formula, symmetry, method, result
Na2Ti2As2O, "I4/mmm, no. 139", vdW-DF3-opt2, spin moment of Ti 0.06 μB
half-Heusler TiCoSb, -, BLYP, spin moment of Ti 0.00 μB; spin moment of Co 0.00 μB